At the HSEsol level, tetragonal Al₈Ga₇Ag₁₆BSe₃₂ (space group I4̄, tetragonal) shows a heat of formation of -0.6 eV per atom.
According to r2SCAN+D3(BJ)-ATM, rhombohedral strontium hafnate (SrHfO₃) (space group R3̄, rhombohedral) has a mean atomic volume of 15 A^3/atom.
At the r2SCAN+rVV10 level, tetragonal Bi₂MgScBa (space group I4̄m2, tetragonal) shows a Sc spin moment magnitude (with SOC) of 0.24 Bohr magnetons.
At the r²SCAN level, hexagonal GaPd₂Sc (space group P6₃/mmc, hexagonal) shows a density of states at the Fermi energy of 0.64 per eV per atom.
At the r²SCAN level, monoclinic LaSrC₄ (space group C2/m, monoclinic) shows an unscreened Drude plasma energy of 3.64 eV, a lowest unscreened intraband plasma energy over electric-field directions of 2.65 eV, a lowest plasmon energy of 2.14 eV, an optical transparency window width ΔE above the plasmon of 0.40 eV, a plasmonic quality factor −ε_1/ε_2 at 633 nm of 0.87 and a solar absorptance of an opaque sample of 51 %.
At the r2SCAN+U level, RaSr2Mn2Si4O14 (space group C2) shows a Si–O nearest-neighbor distance of 1.59 Å, a Mn–O nearest-neighbor distance of 1.86 Å, a Sr–O nearest-neighbor distance of 2.46 Å and a Ra–O nearest-neighbor distance of 2.73 Å.
At the r²SCAN level, Hf3SiC2 (space group P63/mmc) shows a mean atomic volume of 15 A^3/atom.
According to HSE06, the XPS Y 3d5/2 signal of orthorhombic CuYO₃ (space group Pbcm, orthorhombic) has an electron binding energy with the valence band edge E_v taken as zero of 153.21 eV.
At the DD-RSH-CAM level, the Li_Mg defect in olivine-type Mg₂SiS₄ (space group Pnma, orthorhombic) (site 4c at 0.23 0.25 0.49) shows a (+1/−1) transition level above the valence band of 1.10 eV and a (+1/−1) transition level below the conduction band of 3.69 eV.
At the HSE06 level, trigonal GaInBaF₆ (space group P3m1, trigonal) shows a calculated direct band gap of 5.13 eV and a bandgap calculated with spin–orbit coupling (SOC) of 4.80 eV.
At the r²SCAN level, the (001) surface of ScHf5Si4 (space group Amm2) shows a surface energy σ of 2.2 J/m^2.
According to r2SCAN+rVV10, monoclinic BaGe₂NbN₅ (space group P2₁/c, monoclinic) has a mean atomic volume of 15 A^3/atom.
At the r²SCAN level, monoclinic BiSc₆P₂S₃ (space group C2/m, monoclinic) shows an orbital-resolved DOS at E_F for Sc 3d (eV⁻¹ per Sc atom) of 0.64, an orbital-resolved DOS at E_F for Bi 6s (eV⁻¹ per Bi atom) of 0.004, an orbital-resolved DOS at E_F for Bi 6p (eV⁻¹ per Bi atom) of 0.16, an orbital-resolved DOS at E_F for P 3p (eV⁻¹ per P atom) of 0.045 and an orbital-resolved DOS at E_F for S 3p (eV⁻¹ per S atom) of 0.057.
According to r²SCAN, monoclinic Ni₄Sc₃As₄ (space group Pm, monoclinic) has a ρλ figure of merit along the worst transport axis of 37.2 ×10⁻¹⁶ Ω m².
At the r²SCAN level, cubic GaNi₂O₄ (space group Fd3̄m, cubic) shows a Ga–O nearest-neighbor distance of 1.87 Å and a Ni–O nearest-neighbor distance of 1.99 Å.
At the r²SCAN level, tetragonal Ag₅CaF₈ (space group I4̄, tetragonal) shows an average atomic basin volume of silver from Bader analysis of 16.5 Å³, an average atomic basin volume of calcium from Bader analysis of 10.9 Å³ and an average atomic basin volume of fluorine from Bader analysis of 12.0 Å³.
According to HSE06 with spin–orbit coupling, tetragonal Ga₃AgAs₂Se₂ (space group P4̄m2, tetragonal) has an intrinsic S_aa(600 K) of -556 uV/K, an intrinsic S_aa(900 K) of -368 uV/K, a S_c (undoped, 600 K) of -621 uV/K and a S_c (undoped, 900 K) of -450 uV/K.
At the r²SCAN level, tetragonal GaNi₃La₂Ge₄ (space group P4̄m2, tetragonal) shows an interband contribution to ε_2 at 3 eV of 14 and an interband contribution to ε_2 at 5 eV of 12.
According to r2SCAN with HSE06 band edges, the Ru_Ga defect in alpha-gallium nitride (remark: further charges may be stable) has a spectral width of the emission at T = 300 K (h⁺ capture, initial q = 0) of 0.50 eV.
At the r2SCAN+U level, NaCo2InF8 (space group Cmmm) shows a magnitude of the Co quadrupole coupling constant of 95.6 MHz, a maximum cobalt nuclear quadrupole resonance (NQR) frequency of 20.5 MHz, an electric field gradient (EFG) V_zz at indium nuclei of 5.03 ×10²¹ V/m², an asymmetry parameter η of the In EFG tensor of 0.39, a magnitude of the In quadrupole coupling constant of 93.9 MHz and a maximum indium nuclear quadrupole resonance (NQR) frequency of 15.5 MHz.
According to r²SCAN, tetragonal SnZn₂Rh₄Zr (space group P4/mmm, tetragonal) has a CIELAB lightness of 78, a CIE a* of -2, a CIELAB yellow-blue coordinate b* of 1 and a C* of 2.
At the r²SCAN level, orthorhombic Sc₄Sb₃Se(201) surface (space group Cmmm, orthorhombic) (terminated by Sc₄Sb₃Se over Sc₄Sb₃Se) shows a surface energy σ of 0.5 J/m^2.
According to r2SCAN with HSE06 band edges, O vacancy in Sr2P6O17 (space group P21) (site 2a at 0.46 0.52 0.56, in the growth that favours it most) (remark: further charges may be stable) has an E_f(q = +2, E_F = E_VBM) of -4.10 eV, an E_f(q = +1, E_F = E_VBM) of -0.84 eV and an E_f(q = 0, E_F = E_VBM) of 1.11 eV.
According to r2SCAN with HSE06 band edges, the Zr_La defect in orthorhombic lanthanum yttrium oxide (space group Pnma, orthorhombic) has a (−2/−3) triple acceptor level above the valence band of 5.43 eV and a (−2/−3) triple acceptor level below the conduction band of 0.88 eV.